{"compound": "rhombohedral BaScSe2", "space_group": "R-3m", "method": "r²SCAN+rVV10", "Ba-5d N(E_F) per eV per Ba atom": 0.56, "Sc-3d N(E_F) per eV per Sc atom": 1.19, "Se-4p N(E_F) per eV per Se atom": 0.056}
{"compound": "monoclinic F6MoNa3", "space_group": "P21/c", "method": "r²SCAN+U", "mean Mo spin magnetic moment including the spin polarization it induces [μ_B]": 3}